DFT results

According to PBEsol, Ta2TiMo9 (space group No. 71) has a volume of the conventional unit cell of 375.1 Å³ and a number of formula units Z of 2. At the MACE-MPA-0 (machine-learned potential) level, GeSi5N8 (space group No. 6) shows a volume of the conventional unit cell of 152.7 Å³ and a number of formula units Z of 1. At the rSCAN level, monoclinic KO3Cl (space group P21/m) shows a volume of the conventional unit cell (10 atoms) of 166.6 Å³ and a volume per atom of 16.66 Å³. According to r2SCAN, LiAgO (space group No. 139) has a volume of the conventional unit cell of 316.3 Å³ and a number of atoms in the cell of 24. At the r2SCAN level, KOsO3 (space group No. 148) shows a volume of the conventional unit cell (hexagonal axes) of 445.2 Å³ and a number of atoms in the cell of 30. According to r²SCAN+rVV10, Cs3CeEr2S6 (space group C2/m) has a volume of the conventional unit cell of 698.4 Å³ and a number of atoms in the cell of 24. According to r²SCAN+rVV10, KSi2H (space group P3m1) has a volume of the conventional unit cell (4 atoms) of 78.92 Å³. At the PET-OMat-S (machine-learned potential) level, trigonal BaSi2 (space group P-3m1) shows a volume of the conventional unit cell of 77.21 Å³, a number of formula units Z of 1 and a volume per atom of 25.74 Å³. At the r2SCAN level, Ta2Ga2Al (space group No. 15) shows a volume of the conventional unit cell of 315.4 Å³ and a number of formula units Z of 4. At the r2SCAN level, CeNi2Al3 (space group P6/mmm) shows a volume of the conventional unit cell (6 atoms) of 96.96 Å³ and a volume per atom of 16.16 Å³. According to LDA, boron nitride (space group No. 187) has a volume of the conventional unit cell (4 atoms) of 34.45 Å³. According to r²SCAN+rVV10, Ba3GeI2 (space group No. 12) has a volume of the conventional unit cell of 1043 Å³ and a number of atoms in the cell of 24. At the r2SCAN level, HfTi5 (space group No. 71) shows a volume of the conventional unit cell of 218.4 Å³, a number of atoms in the cell of 12 and a volume per atom of 18.20 Å³. According to PBEsol, AlB4As5 (space group No. 160) has a volume of the conventional unit cell (hexagonal axes, 30 atoms) of 457.3 Å³ and a volume per atom of 15.24 Å³. According to PET-OMat-S (machine-learned potential), Ga4AlAs4Sb (space group No. 44) has a volume of the conventional unit cell of 498.9 Å³ and a number of formula units Z of 2. At the OFR2 level, Cu2HPS4 (space group No. 1) shows a volume of the conventional unit cell (8 atoms) of 131.6 Å³. According to SevenNet-0 (machine-learned potential), silver niobate (space group No. 99) has a volume of the conventional unit cell of 66.09 Å³ and a number of formula units Z of 1. According to r2SCAN, Mg2ZnAs2 (space group P3m1) has a volume of the conventional unit cell of 100.1 Å³ and a number of formula units Z of 1. According to PBE, Ba2OsO6 (space group No. 164) has a volume of the conventional unit cell (9 atoms) of 132.2 Å³. At the r2SCAN level, Y3MnAl3Si2 (space group No. 189) shows a volume of the conventional unit cell (Z = 1) of 173.7 Å³. At the HSE06 level, Hf2RePt (space group No. 65) shows a volume of the conventional unit cell of 142.1 Å³ and a number of atoms in the cell of 8. At the r²SCAN+U level, WI3 (space group P63/mcm) shows a volume of the conventional unit cell (Z = 2) of 327.8 Å³. According to r2SCAN, ScTa5 (space group No. 65) has a volume of the conventional unit cell (12 atoms) of 224.5 Å³. According to r²SCAN+rVV10, Be3Zn2S5 (space group No. 160) has a volume of the conventional unit cell (hexagonal axes) of 490.0 Å³ and a number of formula units Z of 3. At the PBEsol level, IrGa3 (space group No. 136) shows a volume of the conventional unit cell (16 atoms) of 278.2 Å³. According to PBEsol, SrTiH4 (space group No. 166) has a volume of the conventional unit cell (hexagonal axes) of 186.6 Å³ and a number of atoms in the cell of 18. At the PBEsol level, HfCo3B2 (space group No. 191) shows a volume of the conventional unit cell of 59.63 Å³ and a number of formula units Z of 1. At the r2SCAN level, Mo3Rh2Ni (space group No. 187) shows a volume of the conventional unit cell (6 atoms) of 84.56 Å³. According to PBEsol, YGe3 (space group No. 63) has a volume of the conventional unit cell (Z = 4) of 320.3 Å³. At the PBEsol level, MoMnAs (space group No. 129) (remark: not the ground state) shows a volume of the conventional unit cell of 89.39 Å³ and a number of formula units Z of 2. According to RPBE, InAlBi2 (space group Amm2) has a volume of the conventional unit cell of 239.5 Å³, a number of atoms in the cell of 8 and a volume per atom of 29.94 Å³. At the r2SCAN level, Ca2PdZrO6 (space group No. 123) shows a volume of the conventional unit cell of 119.6 Å³, a number of formula units Z of 1 and a volume per atom of 11.96 Å³.